DFT results

GaInZnSe4 [#82] by r2SCAN + SOC → valence split off energy 0.37 eV, valence spin splitting 0.00 meV, valence spin splitting coefficient α 0.06 eV Å, conduction spin splitting 0.00 meV, conduction spin splitting coefficient α 0.07 eV Å
Ga2NiY5 [#55] by r2SCAN → nearest neighbours (Y–Ni) 2.75 Å, nearest neighbours (Y–Ga) 3.06 Å
Sc3CBi [#63] by r2SCAN → absorption of a small sphere in water (400 to 700 nm) 13 μm²/μm³, absorption of a small sphere in water (700 to 1350 nm) 7.2 μm²/μm³
MgVSiO4 [Imma] by r2SCAN+U → calculated band gap 2.17 eV
Sn2FeY6 [#189] by r2SCAN → electrons per atom (filled shells, Y 4d) 2.0, band centre from the Fermi level (filled shells, Y 4d) -1.36 eV, electrons per atom (filled shells, Fe 3d) 6.6, band centre from the Fermi level (filled shells, Fe 3d) -2.71 eV, electrons per atom (filled shells, Sn 5s) 1.4, band centre from the Fermi level (filled shells, Sn 5s) -7.33 eV
C3H6KO7P (101) surface [#19], outermost layer H (out of KH), subsurface H (out of HC), HO2 (out of KHO3), KO (out of KHO3), O, C (out of HC), P, C, H, K (out of KH) and H, from the bulk band edges by r2SCAN+rVV10 → surface ionization energy 5.72 eV
Ca2Sb [#139], absolute temperature 600 K by r2SCAN+rVV10 → lattice thermal conductivity 1.9 W/(m K), isotopically pure lattice thermal conductivity 1.9 W/(m K), lattice thermal conductivity in 100 nm grains 1.5 W/(m K), lattice thermal diffusivity 1.4 mm²/s, isochoric heat capacity 1.32 MJ/(m³ K), heat capacity weighted anharmonic linewidth percent of frequency 3.8
SnCeLi2S4 [#10] by r2SCAN → mean Bader basin volume (Li) 4.0 Å³, mean Bader basin volume (Ce) 19.2 Å³, mean Bader basin volume (Sn) 18.9 Å³, mean Bader basin volume (S) 30.7 Å³
Ru6CoSi [#123] by r2SCAN → bulk modulus 290 GPa
Sn2PuInCl8 [#2] by HSE06 → calculated least direct gap 2.86 eV
Zn4Pd2Sr3 [#12] by r2SCAN → interband ε2 (3 eV) 6.1, interband ε2 (5 eV) 2.5
LaO2 [#2] by r2SCAN (remark: without LO-TO splitting) → highest zone-center phonon frequency 1170 cm-1
Bi2SiN2O2 [#164] by G0W0+BSE → binding energy of the lowest direct exciton 0.286 eV
LiAlC4N4 [P-43m] by SCAN+rVV10 (remark: doubtful) → hole mass (harmonic mean over directions) 7.578 m_e
MoMnF5 [#15] by r2SCAN+U and HSE06 → electronic permittivity 2.40, ionic permittivity 6.59, refractive index 1.55, birefringence 0.034, reflectance below the gap 0.046, electronic polarisability 7.72 Å³ per formula unit
GaCrRu2 [#225] by r2SCAN → interband ε2 (3 eV) 33, interband ε2 (5 eV) 8.6